Simulation summary

Crystal & Space group & Case & Method & Result \\
\hline
Li4SrP2 & R-3m & - & DD-RSH-CAM with spin-orbit coupling & calculated band gap 1.91 eV \\
Mg4Pt5ZnGe5 & I-4m2 & - & r2SCAN meta-GGA & net magnetic moment 0.00 μB per atom \\
CsTlF2 & P21/m & - & r2SCAN+rVV10 & density 6.56 g/cm³; energy above competing phases 29 meV/atom; cohesive energy 3.60 eV/atom \\
MgKP & #129 & - & GW (G₀W₀@LDA) & calculated smallest direct gap 2.430 eV \\
LiNbO3-type TiMgO₃ & #161 & - & r2SCAN meta-GGA & Debye mean of the sound speeds 5.30 km/s; highest sound speed in any direction 9.35 km/s; acoustic impedance of a polycrystal 34.0 MRayl \\
beta-AgLi & #221 & (110) facet, 4.4 Å film & PW91 & work function 3.37 eV \\
gallium-doped Si–10% Ge alloy grown at 700 °C with a dopant concentration of 10^19.15 cm⁻³ & - & - & VASP (PBEsol with hybrid band edges) & log10 of the holes per cm³ 19.15; log10 of the compensating charge per cm³ 13.1; supersaturation 0.0154 eV \\
Al₂Ni₃Si₄ & #164 & - & r2SCAN meta-GGA & formation energy -0.49 eV per atom \\